1. AgLaCa$_{2}$F$_{8}$ in I4/mmm, no. 139, oxygen substituting for fluorine (O$_\text{F}$): the study of a defect (r²SCAN, along one configuration coordinate) width of the defect's emission band at half its height, at 300 K 0.77 eV, defect's Huang-Rhys factor 33.9